orthorhombic Zr2MnIr2CuAl2 in Fmm2 / MACE-MPA-0 (machine-learned potential) / cell volume V: 994.9 Å³ / number of atoms in the cell: 64 / volume per atom: 15.55 Å³
trigonal Ni-Cu-Al compound NiCuAl3 in P3m1 / PET-OMat-S (machine-learned potential) / conventional cell volume (Z = 1): 71.23 Å³